* Na$_{2}$MgHfTe$_{4}$ (sodium magnesium hafnium telluride) (#10): GGA-PBEsol cell volume per atom 28 Å3/atom
* Y$_{2}$Mg$_{2}$Ru intermetallic (#139): r²SCAN cell volume per atom 24 Å3/atom